Calculated properties

Crystal & Space group & Theory & ρ × λ (worst axis) [×10⁻¹⁶ Ω m²] \\
\hline
ScHfRuGa & P4mm & r2SCAN & 41.6 \\
La2MnIr4P3 & P-4m2 & r2SCAN & 40.8 \\
YIn2SnSe4 & P2/m & r²SCAN+rVV10 & 109 \\
Y2Cu2Ga & C2/c & r2SCAN & 30.6 \\